- Mo$_5$N$_{15}$Ti$_{11}$ (space group I4mm): r²SCAN unit cell volume 609.5 Å³, number of atoms in the cell 62
- BBr$_3$P$_4$S$_3$ (space group P2$_1$/m): r2SCAN+rVV10 unit cell volume (22 atoms) 553.7 Å³, volume per atom 25.17 Å³
- Fe$_4$Ni$_3$Pd$_2$Pt (space group P4mm): PET-OMat-S (machine-learned potential) unit cell volume (10 atoms) 127.2 Å³
- MoS$_6$Se$_2$Sn$_3$ (space group C2/m): PBEsol unit cell volume (Z = 2) 561.0 Å³, volume per atom 23.38 Å³